DFT results

WMoO4 (space group Cmmm) was studied in PET-OMAD-S (machine-learned potential), where its volume of the conventional unit cell equals 130.9 Å³ and its number of formula units Z equals 2.
MgCo3O4 (space group P2/m) was studied in PET-OMat-S (machine-learned potential) (remark: doubtful), where its conventional cell volume (8 atoms) equals 78.53 Å³.